Crystal	Symmetry	Method	Result
K2LiBO3	C2, No. 5	r2SCAN	mean atoms-in-molecules (AIM) basin volume for K 18.7 Å3; mean atoms-in-molecules (AIM) basin volume for Li 2.9 Å3; mean atoms-in-molecules (AIM) basin volume for B 1.8 Å3; mean atoms-in-molecules (AIM) basin volume for O 17.4 Å3
vlodavetsite (Ca2Al(SO4)2ClF2·4H2O)	-	r2SCAN	mean atoms-in-molecules (AIM) basin volume for Ca 12.1 Å3; mean atoms-in-molecules (AIM) basin volume for Al 3.1 Å3; mean atoms-in-molecules (AIM) basin volume for H 1.7 Å3; mean atoms-in-molecules (AIM) basin volume for S 3.5 Å3; mean atoms-in-molecules (AIM) basin volume for Cl 33.2 Å3; mean atoms-in-molecules (AIM) basin volume for O 16.5 Å3
Co3Ni	Pmmn, No. 59	r2SCAN	mean atoms-in-molecules (AIM) basin volume for Co 10.5 Å3; mean atoms-in-molecules (AIM) basin volume for Ni 10.8 Å3
Sc4Ru3Ga	R-3m, No. 166	r2SCAN	mean atoms-in-molecules (AIM) basin volume for Sc 10.3 Å3; mean atoms-in-molecules (AIM) basin volume for Ru 23.9 Å3; mean atoms-in-molecules (AIM) basin volume for Ga 21.2 Å3